Calculated properties

DFT-PBEsol run on ScMo2B6 (C2/m, no. 12) finished: unit cell volume = 158.6 Å³, number of formula units Z = 2, volume per atom = 8.810 Å³